DFT results

AM05 run on cubic ScPb2TaO6 (Fm-3m, No. 225) finished: unit cell volume (40 atoms) = 531.6 Å³, volume per atom = 13.29 Å³
r²SCAN+rVV10 run on SrNi4Ga2 (I4/mcm, No. 140) finished: unit cell volume (28 atoms) = 412.6 Å³, volume per atom = 14.73 Å³
PET-OMat-S (machine-learned potential) run on TiNb2CoCu6 (P4mm) finished: unit cell volume = 135.3 Å³, number of atoms in the cell = 10
PET-OMat-S (machine-learned potential) run on Pt5SbSi (P4/mmm) finished: unit cell volume = 115.7 Å³, number of formula units Z = 1
r²SCAN+D3(BJ) run on Na2La2AsCl5 (I4/mmm) finished: unit cell volume = 626.9 Å³, number of atoms in the cell = 20
DFT (r2SCAN) run on Tl2SnCd2Te4 (C2/m, No. 12) finished: unit cell volume = 613.4 Å³, number of formula units Z = 2
GFN1-xTB (tight binding) run on In4GaP4Bi (R3m, No. 160) finished: unit cell volume (hexagonal axes, Z = 3) = 843.5 Å³
r²SCAN+rVV10 run on RbLaO2 (R-3m, No. 166) finished: unit cell volume (hexagonal axes, Z = 3) = 234.1 Å³, volume per atom = 19.51 Å³
r²SCAN+rVV10 run on ZrNb2O7 (C2/c, No. 15) finished: unit cell volume (Z = 4) = 489.6 Å³
EAM (force field) run on MoCo5PtAl (Amm2, No. 38) finished: unit cell volume (Z = 2) = 200.8 Å³, volume per atom = 12.55 Å³
PET-OMAD-S (machine-learned potential) run on InGaAsSb (Pmm2, No. 25) finished: unit cell volume = 113.5 Å³, number of formula units Z = 1
DFT (r2SCAN) run on MgCdGe (F-43m, No. 216) finished: unit cell volume (Z = 4) = 264.0 Å³
hybrid DFT (HSE06) run on wolframite-type NiMoO4 (P2/c) finished: unit cell volume = 127.2 Å³, number of atoms in the cell = 12, volume per atom = 10.60 Å³
r²SCAN+D3(BJ) run on ZrSn3Se2S6 (C2/m, No. 12) finished: unit cell volume = 572.2 Å³, number of formula units Z = 2
r²SCAN+rVV10 run on RuPt2O6 (P-31m, No. 162) finished: unit cell volume = 102.9 Å³, number of atoms in the cell = 9
DFT (r2SCAN) run on WMo2N3 (Amm2, No. 38) finished: unit cell volume (Z = 24) = 1575 Å³
MACE-MPA-0 (machine-learned potential) run on RbKNaReO4 (I-4, No. 82) finished: unit cell volume = 299.9 Å³, number of atoms in the cell = 16, volume per atom = 18.75 Å³
optB88-vdW run on Cs2K2Cd2Te3Se (C2, No. 5) finished: unit cell volume = 784.3 Å³, number of formula units Z = 2
MACE-MPA-0 (machine-learned potential) run on CoAuIn3 (P3m1, No. 156) finished: unit cell volume = 100.5 Å³, number of formula units Z = 1
PET-OMat-S (machine-learned potential) run on Ru2RhAgAl6 (Amm2, No. 38) finished: unit cell volume = 287.8 Å³, number of atoms in the cell = 20, volume per atom = 14.39 Å³
DFT (PBE) run on zinc-blende GaP finished: unit cell volume = 166.9 Å³, number of formula units Z = 4
r²SCAN+rVV10 run on Cs2ICl (Fm-3m, No. 225) finished: unit cell volume (16 atoms) = 658.1 Å³, volume per atom = 41.13 Å³
DFT (PBEsol) run on Hg2SeTe (R3m, No. 160) finished: unit cell volume (hexagonal axes) = 758.7 Å³, number of formula units Z = 6
MACE-MPA-0 (machine-learned potential) run on Ba2MgAs2 (Cmc21, No. 36) finished: unit cell volume = 665.9 Å³, number of atoms in the cell = 20
DFT (r2SCAN) run on BaSr3Sc2Ta2O12 (Pn-3, No. 201) finished: unit cell volume = 533.6 Å³, number of atoms in the cell = 40
DFT (r2SCAN) run on Hf2N2S (P-3m1) finished: unit cell volume (Z = 1) = 70.61 Å³
DFT (r2SCAN) run on GaAl4As2Sb3 (I-4m2) finished: unit cell volume (20 atoms) = 535.2 Å³
PET-MAD-S 1.6+D3(BJ) (machine-learned potential) run on Zn2Sc2S2Se3 (P-3m1, No. 164) finished: unit cell volume = 207.9 Å³, number of atoms in the cell = 9
r²SCAN+rVV10 run on AgSbI4 (P2/m) finished: unit cell volume (Z = 1) = 218.9 Å³
r²SCAN+rVV10 run on Cs6O2IBr (P-6m2, No. 187) finished: unit cell volume (10 atoms) = 374.6 Å³
PET-OMat-S (machine-learned potential) run on PdNiGe2 (Pmn21, No. 31) finished: unit cell volume (8 atoms) = 121.8 Å³, volume per atom = 15.22 Å³
DFT (r2SCAN) run on Ga3In3P2Sb4 (Cm, No. 8) finished: unit cell volume (Z = 2) = 689.4 Å³, volume per atom = 28.72 Å³